Computed values

Q: What does r2SCAN meta-GGA give for ullmannite-type BiIrSe (for T = 300 K)?
A: The median heat-carrier MFP is 130 nm, the median group velocity of heat-carrying phonons is 2.2 km s⁻¹ and the median τ$_{ph}$ (heat carriers) is 55 ps.

Task: estimate the HSE06 hybrid DFT result for Mg2HfVO6 (space group P1).
Answer: calculated lowest direct bandgap 2.95 eV and calculated E$_{g}$ (with SOC) 2.91 eV

Q: What does r2SCAN+rVV10 give for trigonal MgCl$_{2}$ (0001) covered by WC-type MoP (10$\bar{1}$1)?
A: The d$_{min}$ (film–substrate) is 2.89 Å and the interfacial dipole shift is 0.952 eV.

Q: What does WC give for In$_{2}$AlGaTe$_{4}$ (space group I$\bar{4}$2m, tetragonal)?
A: The calculated band gap E$_{g}$ is 0.00 eV.